Compound & Symmetry & System & Method & Remark & Computed absorber energy bandgap (E$_{g}$) in the photodiode [eV] \\
\hline
PrSeBr & P21/c & wavelength: 200, thickness: 2000, diameter: 50, bias: 3, gap: HSE06, bands: semilocal & HSE06, without spin-orbit coupling & 4f levels left out & 2.97 \\
pyrite-type CdSe2 & Pa-3 & wavelength: 630, thickness: 500, diameter: 5, bias: 0, gap: HSE06, bands: semilocal & HSE06, with r2SCAN's spin-orbit correction & - & 1.47 \\
tetragonal MgInAlGeAs$_{4}$ & I$\bar{4}$ & wavelength: 630, thickness: 500, diameter: 5, bias: 0, gap: HSE06, bands: semilocal & HSE06, with r2SCAN's spin-orbit correction & - & 1.08 \\